DFT results

Within GGA-PBEsol, CuAuNi2 (space group P4mm, #99) is found to have a volume of the conventional unit cell (Z = 1) of 49.36 Å³ and a volume per atom of 12.34 Å³.